Calculations on Pt2Ni6LaCaB2 (P6/mmm) with r²SCAN yield a lightness (L*) of 77, an a* coordinate in CIELAB color space of 1, a yellowness (b*) of 1 and a C* (CIELAB color) of 2. Calculations on L1₁-ordered CuPt with r²SCAN yield a lightness (L*) of 84, an a* coordinate in CIELAB color space of 0.00, a yellowness (b*) of 4 and a C* (CIELAB color) of 4. Calculations on Al2Pd4HfY (P-6m2) with r²SCAN yield a lightness (L*) of 67, an a* coordinate in CIELAB color space of 19, a yellowness (b*) of -7 and a C* (CIELAB color) of 20. Calculations on Pd4La3Si2 (C2/m) with r²SCAN yield a lightness (L*) of 75, an a* coordinate in CIELAB color space of 7, a yellowness (b*) of 4 and a C* (CIELAB color) of 8. Calculations on SnInBa (P63/mmc) with r²SCAN yield a lightness (L*) of 77, an a* coordinate in CIELAB color space of 1, a yellowness (b*) of 3 and a C* (CIELAB color) of 3. Calculations on Ba2GaSn6 (Fm-3m) with r²SCAN yield a lightness (L*) of 84, an a* coordinate in CIELAB color space of -1, a yellowness (b*) of -1 and a C* (CIELAB color) of 1. With r²SCAN, we obtain for Cu3Au12In (P4/mmm) a lightness (L*) of 81, an a* coordinate in CIELAB color space of 16, a yellowness (b*) of 11 and a C* (CIELAB color) of 19. With r²SCAN, we obtain for RuFe2Ge (Pmmm) a lightness (L*) of 80, an a* coordinate in CIELAB color space of 0.00, a yellowness (b*) of 0.00 and a C* (CIELAB color) of 1. Calculations on NiYC2 (Amm2) with r²SCAN yield a lightness (L*) of 68, an a* coordinate in CIELAB color space of 4, a yellowness (b*) of 7 and a C* (CIELAB color) of 8. Calculations on Y8C4O3 (C2/m) with r²SCAN yield a lightness (L*) of 63, an a* coordinate in CIELAB color space of 1, a yellowness (b*) of 8 and a C* (CIELAB color) of 8. With r²SCAN, we obtain for GaInPd (Pnma) a lightness (L*) of 84, an a* coordinate in CIELAB color space of 2, a yellowness (b*) of 0.00 and a C* (CIELAB color) of 2. With r²SCAN, we obtain for ordered Mg0.2Zn0.8Cu3 (P4/mmm) a lightness (L*) of 88, an a* coordinate in CIELAB color space of 2, a yellowness (b*) of 22 and a C* (CIELAB color) of 22. Calculations on Al2CuY6 (P42/mnm) with r²SCAN yield a lightness (L*) of 78, an a* coordinate in CIELAB color space of -1, a yellowness (b*) of 4 and a C* (CIELAB color) of 4. With r²SCAN, we obtain for Co9FeV2 (P4/mmm) a lightness (L*) of 84, an a* coordinate in CIELAB color space of 2, a yellowness (b*) of 2 and a C* (CIELAB color) of 3. Calculations on In3AgPd2Mg3 (P-62m) with r²SCAN yield a lightness (L*) of 82, an a* coordinate in CIELAB color space of 4, a yellowness (b*) of -2 and a C* (CIELAB color) of 5. With r2SCAN+rVV10, we obtain for TeSe2 (Cmmm) a lightness (L*) of 79, an a* coordinate in CIELAB color space of -5, a yellowness (b*) of 6 and a C* (CIELAB color) of 8. Calculations on ordered Bi2Te2.5Se0.5 (C2/m) with r2SCAN+rVV10 yield a lightness (L*) of 79, an a* coordinate in CIELAB color space of 3, a yellowness (b*) of -4 and a C* (CIELAB color) of 5. With r²SCAN, we obtain for InCuPtPd (Pmmm) a lightness (L*) of 82, an a* coordinate in CIELAB color space of -1, a yellowness (b*) of 4 and a C* (CIELAB color) of 4. With r²SCAN, we obtain for PtRhBaGe2 (I-4m2) a lightness (L*) of 75, an a* coordinate in CIELAB color space of -1, a yellowness (b*) of 12 and a C* (CIELAB color) of 12. Calculations on Ir2RhMg3Y3 (P-62m) with r²SCAN yield a lightness (L*) of 79, an a* coordinate in CIELAB color space of 1, a yellowness (b*) of -2 and a C* (CIELAB color) of 2. Calculations on Hg6AgF12 (R-3) with r²SCAN yield a lightness (L*) of 20, an a* coordinate in CIELAB color space of -4, a yellowness (b*) of -11 and a C* (CIELAB color) of 12. With r²SCAN, we obtain for ZnPt2Co (Pmmm) a lightness (L*) of 79, an a* coordinate in CIELAB color space of 1, a yellowness (b*) of -1 and a C* (CIELAB color) of 1. With r²SCAN, we obtain for Sc4RhCu2Zn (R-3m) a lightness (L*) of 71, an a* coordinate in CIELAB color space of 2, a yellowness (b*) of 7 and a C* (CIELAB color) of 7. With r²SCAN, we obtain for BiTiZr2 (P4/mmm) a lightness (L*) of 77, an a* coordinate in CIELAB color space of 0.00, a yellowness (b*) of 0.00 and a C* (CIELAB color) of 0.00. With r²SCAN, we obtain for NbPdP (Pnma) a lightness (L*) of 75, an a* coordinate in CIELAB color space of 0.00, a yellowness (b*) of 4 and a C* (CIELAB color) of 4. Calculations on Fe5Nb (F-43m) with r²SCAN yield a lightness (L*) of 82, an a* coordinate in CIELAB color space of 0.00, a yellowness (b*) of 9 and a C* (CIELAB color) of 9. With r²SCAN, we obtain for Al2Ir3Sr (P6/mmm) a lightness (L*) of 84, an a* coordinate in CIELAB color space of 3, a yellowness (b*) of 10 and a C* (CIELAB color) of 11. Calculations on YPt3Ga2 (P63/mmc) with r²SCAN yield a lightness (L*) of 70, an a* coordinate in CIELAB color space of 7, a yellowness (b*) of 4 and a C* (CIELAB color) of 8. Calculations on La2GeS5 (Pbam) with r²SCAN yield a lightness (L*) of 59, an a* coordinate in CIELAB color space of 2, a yellowness (b*) of -2 and a C* (CIELAB color) of 3. Calculations on In2Pd9Sb (P4/mmm) with r²SCAN yield a lightness (L*) of 84, an a* coordinate in CIELAB color space of 0.00, a yellowness (b*) of 2 and a C* (CIELAB color) of 2. Calculations on Hf2ZrTi3N6 (C2/m) with r²SCAN yield a lightness (L*) of 90, an a* coordinate in CIELAB color space of -3, a yellowness (b*) of 28 and a C* (CIELAB color) of 28. Calculations on AgRaO2 (P4/mmm) with r²SCAN yield a lightness (L*) of 55, an a* coordinate in CIELAB color space of 21, a yellowness (b*) of 22 and a C* (CIELAB color) of 30.